Within PBEsol+DMFT at 600 K with a fixed double counting, ZrTiCu in I4mm, No. 107 is found to have a spectral weight on magnetic ions normalised to the total at the poorer edge of the DMFT energy gap, assigned 0 if there is no gap or a broad band sets it of 0.00 % and an electronic heat capacity coefficient by DMFT of 4.17 mJ/(mol K²).
Fe6PdCuAl8 in R3m was studied in r2SCAN+DMFT at 600 K with a fixed double counting, where its spectral weight on magnetic ions normalised to the total at the poorer edge of the DMFT energy gap, assigned 0 if there is no gap or a broad band sets it equals 0.00 % and its electronic heat capacity coefficient by DMFT equals 42 mJ/(mol K²).
NbV5Hg2 in P-4m2, No. 115 (double counting: fixed, bands: r2scan, kelvin: 600) was studied in r2SCAN+DMFT at 600 K with a fixed double counting, where its spectral weight on magnetic ions normalised to the total at the poorer edge of the DMFT energy gap, assigned 0 if there is no gap or a broad band sets it equals 0.00 % and its electronic heat capacity coefficient by DMFT equals 74.4 mJ/(mol K²).
Co4GaGe3 in R3, No. 146 was studied in r2SCAN+DMFT at 600 K with a fixed double counting, where its spectral weight on magnetic ions normalised to the total at the poorer edge of the DMFT energy gap, assigned 0 if there is no gap or a broad band sets it equals 0.00 % and its electronic heat capacity coefficient by DMFT equals 28.0 mJ/(mol K²).
NiSbAs in Pmn2_1, No. 31 was studied in r2SCAN+DMFT at 600 K with a fixed double counting, where its spectral weight on magnetic ions normalised to the total at the poorer edge of the DMFT energy gap, assigned 0 if there is no gap or a broad band sets it equals 0.00 % and its electronic heat capacity coefficient by DMFT equals 3.51 mJ/(mol K²).
AlTi4N3 MAX phase (double counting: fixed, bands: pbesol, kelvin: 600) was studied in PBEsol+DMFT at 600 K with a fixed double counting, where its spectral weight on magnetic ions normalised to the total at the poorer edge of the DMFT energy gap, assigned 0 if there is no gap or a broad band sets it equals 0.00 % and its electronic heat capacity coefficient by DMFT equals 3.2 mJ/(mol K²). Experimentally, AlTi4N3 (P63/mmc) has a Sommerfeld coefficient of 8.08 mJ/(mol K²).